SrPbSeS in R3m by r²SCAN+rVV10 => unit cell volume (hexagonal axes) 340.1 Å³, number of formula units Z 3